DFT results

1. Y3GaTe2 in Immm: r2SCAN+rVV10 average QTAIM atomic volume of Y 17.2 Å3, average QTAIM atomic volume of Ga 36.8 Å3, average QTAIM atomic volume of Te 39.9 Å3